Calculated properties

formula; space group; case; functional; remark; result
tetragonal Pd₂Si; P4/nmm, No. 129; -; r²SCAN; -; "Pd 4d PDOS at EF (states/eV/Pd atom) 0.080; Si 3p PDOS at EF (states/eV/Si atom) 0.17"
orthorhombic USn₂S₄; Pbam, No. 55; -; r2SCAN+rVV10 shifted to the HSE06 gap; -; "real part of the refractive index for E ∥ a at 589 nm 2.98; refractive index at 589 nm for light polarized along b 2.72; index of refraction along c at a wavelength of 589 nm 3.25"
orthorhombic La₃Pt₂Ge₃; Cmcm, No. 63; -; r²SCAN; -; B0 84 GPa
Pt5ZnP; P4/mmm; -; r²SCAN; -; formation energy from the elements -0.5 eV per atom
ZrO2; Pca21; Pt on Zr's site; HSE06; -; "(1-/2-) charge transition level above the VBM 2.93 eV; (1-/2-) charge transition level below the CBM 2.58 eV; (2-/4-) charge transition level above the VBM 4.03 eV; (2-/4-) charge transition level below the CBM 1.48 eV"
hexagonal Ti₄N₂AsSb; P-6m2, No. 187; -; LAK; -; calculated band gap 0.0 eV
ScF3; Pm-3m; self-trapped electron; r²SCAN; -; "polaron binding energy 0.89 eV; trap level below the conduction band edge 2.38 eV; structural distortion energy ΔE_dist 1.49 eV; hopping energy barrier E_hop 0.32 eV"
Ni8Ge2Sb; C2/m; -; r²SCAN; -; "average Ni Bader charge -0.07 e; average Ge Bader charge 0.14 e; average Sb Bader charge 0.26 e"
orthorhombic Sc₆Ir₂Ga; Immm, No. 71; -; r²SCAN; -; "average Sc Bader charge 1.27 e; average Ir Bader charge -2.70 e; average Ga Bader charge -2.22 e"
Sr3V2O8; R-3m; electrons; r2SCAN+SOC; -; "Seebeck coefficient at 600 K and a carrier concentration of 1e+18 cm⁻³ -768 uV/K; Seebeck coefficient at 600 K and a carrier concentration of 1e+19 cm⁻³ -570 uV/K; Seebeck coefficient at 600 K and a carrier concentration of 1e+20 cm⁻³ -372 uV/K; Seebeck coefficient at 600 K and a carrier concentration of 1e+21 cm⁻³ -177 uV/K"
monoclinic Sr₂YBiO₂Te₃; Cm, No. 8; (001) in-plane biaxial strain of +2.4%, no out-of-plane cell relaxation; r²SCAN; doubtful; orientationally averaged effective hole mass (harmonic average) 0.643 mₑ
tetragonal V₅Cr; P4/mmm, No. 123; keeping the Ta₅Cr lattice; r2SCAN+rVV10; doubtful; "density of states within about 0.2 eV of the Fermi energy 1.253 states/eV per atom; spin polarization around the Fermi energy -16.08 %; maximum local spin moment 3.333 Bohr magnetons"
rhombohedral Zr₂Al₄C₅; R-3m, No. 166; free carriers (electrons); r2SCAN+SOC; The undoped crystal's own electrons and holes change the coefficient by 10 μV/K or more up to 10²¹ per cm³ at 300 K, up to 10²¹ at 600 K and up to 10²¹ at 900 K, and the second set's often at heavier doping and lower temperature too. Those values hang on the overlap, and on giving electrons and holes the same relaxation time. r2SCAN can close a real gap. HSE06 gives these bands no gap; "Seebeck coefficient at 600 K and a carrier concentration of 1e+18 cm⁻³ -5 uV/K; Seebeck coefficient at 600 K and a carrier concentration of 1e+19 cm⁻³ -5 uV/K; Seebeck coefficient at 600 K and a carrier concentration of 1e+20 cm⁻³ -5 uV/K; Seebeck coefficient at 600 K and a carrier concentration of 1e+21 cm⁻³ -7 uV/K"
hexagonal F; P6₃/m, No. 176; under an applied pressure of 4 GPa; PBEsol+D3(BJ); -; calculated lowest direct band-gap energy E_dir 2.969 eV
rocksalt MgSe; Fm-3m, No. 225; Mgᵢ defect, Δμ at the growth limit of lowest defect ΔHf; r2SCAN with HSE06 band edges; further charges may be stable; "formation energy in the +2 charge state with the Fermi level at the valence band maximum -1.43 eV; formation energy in the +1 charge state with the Fermi level at the valence band maximum 1.17 eV; formation energy in the 0 charge state with the Fermi level at the valence band maximum 3.81 eV"
Y6CrGe; Pmc21; -; r²SCAN; -; volume 29 Å³ per atom
orthorhombic Ra₄CaCu₂O₆(CO₃); Amm2, No. 38; -; r2SCAN+U; -; "ΔE_hull 0.0 meV/atom; calculated density 7.13 g/cc; ΔHf (incl. SOC) -2.290 eV per atom"
monoclinic Tl₃BS₃; P2₁/m, No. 11; V_S defect, crystallographic site 4f, (x, y, z) = (0.25, 0.59, 0.18); r2SCAN with HSE06 band edges; further charges may be stable; "ZPL (h⁺ capture at q = 0) 1.37 eV; lattice relaxation energy for hole capture by the 0 charge state 0.85 eV; luminescence peak if a centre of charge 0 captures a hole radiatively 0.52 eV; luminescence band width at 300 K for capture of a hole by the defect with charge 0 0.52 eV"
cubic Ba₂InOsO₆; Fm-3m, No. 225; temp. 600 K; r²SCAN; -; "3rd-order/2nd-order force ratio in percent for thermal displacements with classical statistics 25; percentage share of four-phonon interactions in the scattering of heat-conducting phonons 25; tunnelling contribution as a percentage of thermal conductivity 16"
hexagonal Co₃Ni; P-6m2, No. 187; -; r²SCAN; -; site-resolved magnetic moment (Ni) 0.79 Bohr magnetons
rhombohedral Na₄TaNb₃N₈; R-3m, No. 166; -; r²SCAN; -; E(VB) − E(VB−1) 0.00 eV
tetragonal Ti₃WZn₂; P4/mmm, No. 123; -; r²SCAN; -; net magnetic moment μ 0.0 Bohr magnetons per atom
monoclinic ScZr₅N₈; C2/m, No. 12; -; r²SCAN; -; B0 178 GPa
trigonal Sc₂HfN₃; P-3m1, No. 164; -; OFR2; -; density of states within about 0.4 eV of the Fermi energy 0.179 states/eV per atom